Calculated properties

r2SCAN meta-GGA run on AgTiVO5 (P21/c) finished: cell volume V (Z = 4) = 420.2 Å³
r2SCAN meta-GGA run on WAlO4 (C2/m) finished: unit cell volume = 237.5 Å³, number of atoms in the cell = 24
r2SCAN meta-GGA run on cubic Ga3 U1 (No. 221) finished: volume of the unit cell (4 atoms) = 77.08 Å³, volume per atom = 19.27 Å³
MACE-MPA-0 (machine-learned potential) run on monoclinic Al1 In3 N8 Sc4 (No. 6) finished: conventional cell volume = 187.1 Å³, number of atoms in the cell = 16, volume per atom = 11.69 Å³
SOGGA run on Ba2Lu2O5 (P4/mmm) finished: unit cell volume = 150.8 Å³, number of atoms in the cell = 9
r2SCAN meta-GGA run on cubic Cu2 Li1 Si1 (No. 225) finished: volume of the unit cell = 185.3 Å³, number of formula units Z = 4
optB86b-vdW run on trigonal Sb2 Se1 (No. 164) finished: volume of the conventional unit cell (Z = 3) = 259.7 Å³
PET-MAD-S 1.6 (machine-learned potential) run on tetragonal Pb3 Sn1 Te4 (No. 123) finished: cell volume = 276.0 Å³, number of formula units Z = 1, volume per atom = 34.50 Å³
r2SCAN meta-GGA run on V4FeGe3 (I4/mcm) finished: unit-cell volume = 443.2 Å³, number of formula units Z = 4, volume per atom = 13.85 Å³
r2SCAN meta-GGA run on triclinic As1 Sb1 Te3 (No. 1) finished: unit cell volume (20 atoms) = 671.5 Å³, volume per atom = 33.58 Å³
MACE-MPA-0 (machine-learned potential) run on orthorhombic Ag3 P1 Se4 (No. 31) finished: unit cell volume = 413.5 Å³, number of formula units Z = 2
r2SCAN meta-GGA run on monoclinic Ir1 W1 (No. 10) finished: conventional cell volume (52 atoms) = 775.3 Å³
r2SCAN meta-GGA run on hexagonal B6 Mg1 Sc1 Ti1 (No. 183) finished: conventional cell volume (Z = 1) = 84.33 Å³, volume per atom = 9.370 Å³
r2SCAN meta-GGA run on tetragonal Cs1 Hg1 Li1 S2 (No. 119) finished: unit-cell volume = 260.5 Å³, number of formula units Z = 2
r2SCAN meta-GGA run on cubic Ir1 Pa1 Sn1 (No. 216) finished: unit-cell volume = 286.8 Å³, number of atoms in the cell = 12
r2SCAN meta-GGA run on Heusler Au2HfIn finished: unit-cell volume (Z = 4) = 305.6 Å³
r2SCAN meta-GGA run on LiFeSiO4 (Imma) finished: unit cell volume = 255.4 Å³, number of formula units Z = 4
DFT (PBEsol) run on tetragonal silver copper sulfide (No. 129) finished: volume of the unit cell = 91.68 Å³, number of formula units Z = 2
r2SCAN meta-GGA run on tetragonal Ag1 Au6 Bi1 (No. 123) finished: volume of the conventional unit cell = 151.7 Å³, number of formula units Z = 1
PET-OMat-S (machine-learned potential) run on hexagonal Fe1 Ge1 N2 (No. 194) finished: volume of the conventional unit cell = 83.04 Å³, number of atoms in the cell = 8
MACE-MPA-0 (machine-learned potential) run on trigonal C1 In1 Nb1 Ta1 (No. 164) finished: cell volume = 129.0 Å³, number of formula units Z = 2
PBE+D3(BJ) run on Sn2Te2SSe (Cm) finished: unit cell volume = 323.7 Å³, number of atoms in the cell = 12, volume per atom = 26.97 Å³
r2SCAN meta-GGA run on Ga4BiSb3 (P-43m) finished: unit-cell volume = 236.8 Å³, number of atoms in the cell = 8
r2SCAN meta-GGA run on Zn8Se5Te3 (P3m1) finished: cell volume = 398.5 Å³, number of formula units Z = 1
PET-OMat-S (machine-learned potential) run on trigonal Cu1 Ni2 Pt1 (No. 156) finished: unit-cell volume = 50.26 Å³, number of atoms in the cell = 4
r2SCAN meta-GGA run on triclinic Br6 I1 Rb1 (No. 2) finished: conventional cell volume (8 atoms) = 310.4 Å³
DFT (PBE) run on hexagonal Al1 P2 (No. 191) finished: unit cell volume (3 atoms) = 47.48 Å³
rVV10 run on Li2O (Fm-3m) finished: volume of the unit cell = 98.28 Å³, number of atoms in the cell = 12
EAM (force field) run on orthorhombic Co1 Ni1 Pt1 (No. 44) finished: volume of the unit cell (Z = 2) = 71.98 Å³
DFT (PBE) run on Au (Im-3m) finished: unit cell volume (2 atoms) = 36.21 Å³
MACE-MPA-0 (machine-learned potential) run on PbTiO3 (Amm2) finished: volume of the unit cell = 131.1 Å³, number of atoms in the cell = 10
r2SCAN meta-GGA run on rhombohedral Co1 Fe4 Ir2 Rh1 (No. 166) finished: unit cell volume (hexagonal axes, 24 atoms) = 314.6 Å³